compound & symmetry & functional & result \\
\hline
NiGeP & Pmn21 & r²SCAN & single-crystal elastic constant C44 124 GPa; single-crystal elastic constant C55 55.8 GPa; single-crystal elastic constant C66 131 GPa \\
triclinic MnSb$_{4}$O$_{12}$ & P1 & r2SCAN+U & single-crystal elastic constant C44 57.1 GPa; single-crystal elastic constant C55 61.1 GPa; single-crystal elastic constant C66 140 GPa; single-crystal elastic constant C14 -9.8 GPa; single-crystal elastic constant C15 7.8 GPa; single-crystal elastic constant C16 11.1 GPa \\
triclinic GeAs$_{2}$O$_{7}$ & P-1 & r²SCAN & single-crystal elastic constant C44 63.4 GPa; single-crystal elastic constant C55 51.4 GPa; single-crystal elastic constant C66 34.9 GPa; single-crystal elastic constant C14 10.9 GPa; single-crystal elastic constant C15 12.6 GPa; single-crystal elastic constant C16 -11.7 GPa \\
rhombohedral Mn$_{2}$Fe$_{3}$WP$_{6}$O$_{24}$ & R3 & r2SCAN+U & single-crystal elastic constant C11 237 GPa; single-crystal elastic constant C12 111 GPa; single-crystal elastic constant C13 92.4 GPa; single-crystal elastic constant C33 195 GPa; single-crystal elastic constant C44 47.7 GPa; single-crystal elastic constant C14 -1.5 GPa \\
triclinic Ca$_{2}$N$_{2}$Se & P-1 & r²SCAN & single-crystal elastic constant C45 -1.8 GPa; single-crystal elastic constant C46 -3.1 GPa; single-crystal elastic constant C56 16.9 GPa \\
triclinic Cu$_{2}$C$_{3}$S$_{3}$ & P-1 & r²SCAN & single-crystal elastic constant C24 -24.3 GPa; single-crystal elastic constant C25 -3.8 GPa; single-crystal elastic constant C26 -40.7 GPa; single-crystal elastic constant C34 10.2 GPa; single-crystal elastic constant C35 -24.4 GPa; single-crystal elastic constant C36 -7.0 GPa \\
monoclinic InLa$_{4}$ & P2$_{1}$/c & r²SCAN & single-crystal elastic constant C46 -9.8 GPa \\
Sc4Ir2Zn & R-3m & r²SCAN & single-crystal elastic constant C11 157 GPa; single-crystal elastic constant C12 102 GPa; single-crystal elastic constant C13 94.7 GPa; single-crystal elastic constant C33 165 GPa; single-crystal elastic constant C44 48.0 GPa; single-crystal elastic constant C14 7.9 GPa \\
Cs2MnSe2 & Ibam & r2SCAN+rVV10 & single-crystal elastic constant C44 0.3 GPa; single-crystal elastic constant C55 11.4 GPa; single-crystal elastic constant C66 2.4 GPa \\
monoclinic Au$_{2}$Sr$_{2}$Ba$_{3}$ & C2/m & r²SCAN & single-crystal elastic constant C44 10.6 GPa; single-crystal elastic constant C55 7.7 GPa; single-crystal elastic constant C66 9.8 GPa; single-crystal elastic constant C15 2.8 GPa; single-crystal elastic constant C25 -1.6 GPa; single-crystal elastic constant C35 0.1 GPa \\
NdRh3Si2 & Imma & r²SCAN & single-crystal elastic constant C11 367 GPa; single-crystal elastic constant C12 108 GPa; single-crystal elastic constant C13 122 GPa; single-crystal elastic constant C22 319 GPa; single-crystal elastic constant C23 93.6 GPa; single-crystal elastic constant C33 319 GPa \\
Mg3PdIn & C2/m & r²SCAN & single-crystal elastic constant C11 89.1 GPa; single-crystal elastic constant C12 33.1 GPa; single-crystal elastic constant C13 44.0 GPa; single-crystal elastic constant C22 104 GPa; single-crystal elastic constant C23 41.6 GPa; single-crystal elastic constant C33 97.4 GPa \\
Pr3RuI3 & P21/m & r2SCAN+rVV10 & single-crystal elastic constant C44 13.2 GPa; single-crystal elastic constant C55 12.4 GPa; single-crystal elastic constant C66 18.7 GPa; single-crystal elastic constant C15 -2.5 GPa; single-crystal elastic constant C25 -0.1 GPa; single-crystal elastic constant C35 -2.0 GPa \\
La2YScSb4 & P2/m & r2SCAN+rVV10 & single-crystal elastic constant C44 51.2 GPa; single-crystal elastic constant C55 50.4 GPa; single-crystal elastic constant C66 36.5 GPa; single-crystal elastic constant C15 -18.8 GPa; single-crystal elastic constant C25 19.3 GPa; single-crystal elastic constant C35 -0.3 GPa \\
tetragonal FeNb$_{3}$Ta$_{4}$ & P4/mmm & r²SCAN & single-crystal elastic constant C11 269 GPa; single-crystal elastic constant C12 145 GPa; single-crystal elastic constant C13 149 GPa; single-crystal elastic constant C33 270 GPa; single-crystal elastic constant C44 50.5 GPa; single-crystal elastic constant C66 48.9 GPa \\
orthorhombic Ga$_{4}$NiCa & Cmcm & r²SCAN & single-crystal elastic constant C11 150 GPa; single-crystal elastic constant C12 33.7 GPa; single-crystal elastic constant C13 63.4 GPa; single-crystal elastic constant C22 142 GPa; single-crystal elastic constant C23 45.2 GPa; single-crystal elastic constant C33 116 GPa \\
monoclinic V$_{2}$FeO$_{6}$ & C2/c & r2SCAN+U & single-crystal elastic constant C11 112 GPa; single-crystal elastic constant C12 49.0 GPa; single-crystal elastic constant C13 44.4 GPa; single-crystal elastic constant C22 86.9 GPa; single-crystal elastic constant C23 36.6 GPa; single-crystal elastic constant C33 112 GPa \\
Na2Ni3(PO4)2(OH)2 & C2/m & r2SCAN+U & single-crystal elastic constant C44 50.9 GPa; single-crystal elastic constant C55 32.7 GPa; single-crystal elastic constant C66 32.4 GPa; single-crystal elastic constant C15 8.6 GPa; single-crystal elastic constant C25 -6.7 GPa; single-crystal elastic constant C35 -16.2 GPa \\
SrAgAuZn & R3m & r²SCAN & single-crystal elastic constant C11 105 GPa; single-crystal elastic constant C12 51.7 GPa; single-crystal elastic constant C13 30.7 GPa; single-crystal elastic constant C33 64.4 GPa; single-crystal elastic constant C44 17.7 GPa; single-crystal elastic constant C14 5.0 GPa \\
monoclinic Pd$_{2}$Mg$_{2}$Sc$_{3}$ & C2/m & r²SCAN & single-crystal elastic constant C11 99.0 GPa; single-crystal elastic constant C12 56.4 GPa; single-crystal elastic constant C13 53.1 GPa; single-crystal elastic constant C22 89.6 GPa; single-crystal elastic constant C23 44.6 GPa; single-crystal elastic constant C33 111 GPa \\
orthorhombic Fe$_{2}$DySiC & Cmcm & r²SCAN & single-crystal elastic constant C44 64.4 GPa; single-crystal elastic constant C55 126 GPa; single-crystal elastic constant C66 84.8 GPa \\